Computed values

| crystal | space group | method | m*h,b [m0] | valence-band hole effective mass at an angle of 3° to a [m0] |
|---|---|---|---|---|
| Li2Rh2GeO6 | C2/m | r2SCAN | 1.9 | 4.1 |